crystal; symmetry; functional; remark; result
orthorhombic Mn2CoNi5 intermetallic; Pmmm; DFT (PBEsol); another spin order may be lower; magnetic moment per formula unit 9.02 μB
orthorhombic MgAl2S4 (magnesium aluminum sulfide); Imma; DFT (r2SCAN); -; total magnetic moment per formula unit 0.00 μB
triclinic Cu2HgSiTe2Se2; P1; DFT (r2SCAN); -; magnetic moment 0.00 μB per formula unit
rhombohedral CaBi2Te4 (calcium bismuth telluride); R-3m; r2SCAN+rVV10; -; magnetic moment 0.00 μB/formula unit
HfNb5Mo6; P4/mmm; DFT (r2SCAN); -; net magnetic moment per f.u. 0.00 Bohr magnetons
Mn2Co2B; Ibam; DFT (r2SCAN); -; magnetic moment 0.00 μB/formula unit
Fe5Ir4; I4/mmm; DFT (PBEsol); "not the ground state; doubtful"; magnetic moment 7.64 μB/formula unit
orthorhombic ThAlH2 (thorium aluminum hydride); Cmcm; r2SCAN+rVV10; -; total magnetic moment 0.00 μB/formula unit
HgCd2Te3; Imm2; HSEsol; -; magnetic moment per formula unit 0.00 μB
BaCuAu; P63/mmc; DFT (r2SCAN); -; net moment per formula unit 0.00 μB
trigonal Ba2AcN2Cl; P-3m1; r2SCAN+rVV10; -; total magnetic moment 0.00 μB per formula unit
CoCr2Se4; C2/m; OFR2; other calculations of this phase find no net moment; magnetic moment per formula unit 7.01 μB
NbAsBr; C2/m; r2SCAN+D4; -; total magnetic moment 0.00 μB/formula unit
monoclinic CaLaMnTaO6; Pc; DFT (r2SCAN); -; total spin moment per formula unit 0.00 μB
CeNiGa; Pnma; DFT (r2SCAN); -; magnetic moment 0.00 μB/formula unit
Hg2SnSiP4; I-4; r2SCANh; -; magnetic moment 0.00 μB per formula unit
orthorhombic LiC5 (lithium carbide); Cmmm; DFT (r2SCAN); -; magnetic moment 0.00 μB per formula unit
HgZn2In4Se9; P1; r2SCAN+rVV10; -; net moment 0.00 μB/formula unit
trigonal V2Ag2C (vanadium silver carbide); P-3m1; DFT (r2SCAN); -; total spin moment 0.00 μB per formula unit
trigonal AlCr3Te6 (aluminum chromium telluride); P-31m; DFT (r2SCAN); -; total magnetic moment 9.10 μB per formula unit
cubic LaRh intermetallic; Fm-3m; DFT (PBE); -; net moment per formula unit 0.00 μB
rhombohedral K2NaCu3P2 (potassium sodium copper phosphide); R-3m; DFT (r2SCAN); -; total magnetic moment 0.00 μB per formula unit
orthorhombic HfTeSe4; Cmc2_1; r2SCAN+D4; -; magnetic moment per formula unit 0.00 μB
tetragonal AgGaSnSe4 (silver gallium tin selenide); I-4; DFT (r2SCAN); -; net magnetic moment per f.u. 0.00 Bohr magnetons